Simulation summary

| formula | symmetry | theory | remark | result |
|---|---|---|---|---|
| Zn₂PbSrO₂S₂ | P3m1, no. 156 | rev-vdW-DF2 | - | conventional cell volume 155.0 Å³; number of formula units Z 1 |
| Rh | Fm-3m | DFT (PBE) | - | conventional cell volume (4 atoms) 56.17 Å³ |
| GaCdMn₂ | P4/mmm, no. 123 | DFT-LDA | - | conventional cell volume (Z = 1) 55.04 Å³ |
| HfCuBaO₄ | I4mm, no. 107 | PET-OMat-S (machine-learned potential) | - | conventional cell volume (14 atoms) 191.3 Å³; volume per atom 13.66 Å³ |
| BiSrLi | P4/nmm, no. 129 | SOGGA | - | conventional cell volume (6 atoms) 169.6 Å³ |
| AlGaN₂ | Pmn2₁, no. 31 | r2SCAN meta-GGA | - | conventional cell volume 88.48 Å³; number of formula units Z 2 |
| Ba2CdN2 | I4/mmm | r2SCAN meta-GGA | - | conventional cell volume 240.7 Å³; number of formula units Z 2 |
| CdPd₆Pt | P4/mmm, no. 123 | r2SCAN meta-GGA | - | conventional cell volume 123.9 Å³; number of formula units Z 1; volume per atom 15.49 Å³ |
| BaCaAs12 | Pm | DFT (PBEsol) | - | conventional cell volume 327.1 Å³; number of formula units Z 1 |
| In₉Fe₂Ca | P6/mmm, no. 191 | r2SCAN meta-GGA | - | conventional cell volume (Z = 1) 282.5 Å³ |
| Mg4ZnS2Te3 | R3m | DFT (PBEsol) | - | conventional cell volume (hexagonal axes) 829.9 Å³; number of atoms in the cell 30; volume per atom 27.66 Å³ |
| Cr₂La₂O₃S₂ | I4/mmm, no. 139 | HSE06 hybrid DFT | not the ground state | conventional cell volume (18 atoms) 300.6 Å³ |
| Sc₂CaSe₄ | P2/m, no. 10 | r2SCAN+rVV10 | - | conventional cell volume 175.4 Å³; number of atoms in the cell 7 |
| SnZrS₄ | P2/m, no. 10 | PBE+D3(BJ) | - | conventional cell volume 133.9 Å³; number of formula units Z 1 |
| CsGaAl2As2Te2 | R3m | HSE06+D3 | - | conventional cell volume (hexagonal axes, 24 atoms) 684.5 Å³ |
| ZrHfSi₂O₈ | I-4m2, no. 119 | DFT (PBEsol) | - | conventional cell volume 260.1 Å³; number of atoms in the cell 24 |
| calcite-type AlBO₃ | R-3c, no. 167 | PET-OMAD-S (machine-learned potential) | - | conventional cell volume (hexagonal axes) 238.2 Å³; number of atoms in the cell 30 |
| Pt2Ni3Cu | P2/m | DFT-LDA | - | conventional cell volume (6 atoms) 71.42 Å³; volume per atom 11.90 Å³ |
| Mg₂SiO₄ | Fd-3m, no. 227 | TPSS | - | conventional cell volume (Z = 8) 532.5 Å³ |
| HfFeSi | Pnma | DFT (PBE) | - | conventional cell volume 174.5 Å³; number of atoms in the cell 12; volume per atom 14.54 Å³ |
| AlInCu | Amm2, no. 38 | CHGNet 0.3.0 (machine-learned potential) | doubtful: it relaxed to a cell whose proportions differ from the given one's by over 8% | conventional cell volume (Z = 8) 421.6 Å³; volume per atom 17.57 Å³ |
| In₂NaCsO₂ | Cm, no. 8 | r2SCAN meta-GGA | - | conventional cell volume 303.9 Å³; number of atoms in the cell 12 |
| C₂₀H₂₀AgF₆N₄Sb | I-4, no. 82 | r2SCAN+rVV10 | - | conventional cell volume (Z = 2) 1116 Å³ |
| NiRuNbMg | F-43m, no. 216 | BEEF-vdW | - | conventional cell volume (16 atoms) 240.3 Å³ |